Calculated properties

| Formula | Symmetry | Functional | Result |
|---|---|---|---|
| KYMgBr₆ | P3̄1c, no. 163 | r2SCAN+rVV10 | principal component of the electric field gradient at the potassium site -0.32 ×10²¹ V/m²; EFG asymmetry parameter η at the K site 0.00; absolute value of the nuclear quadrupole coupling constant of potassium 0.463 MHz; highest-frequency K NQR line 0.232 MHz; principal component of the electric field gradient at the yttrium site 0.61 ×10²¹ V/m²; EFG asymmetry parameter η at the Y site 0.00 |
| SrGa₂UCl₈ | P2/m, no. 10 | r2SCAN+rVV10 | principal component of the electric field gradient at the strontium site 4.87 ×10²¹ V/m²; EFG asymmetry parameter η at the Sr site 0.43; absolute value of the nuclear quadrupole coupling constant of strontium 35.9 MHz; highest-frequency Sr NQR line 5.89 MHz; principal component of the electric field gradient at the gallium site 4.46 ×10²¹ V/m²; EFG asymmetry parameter η at the Ga site 0.48 |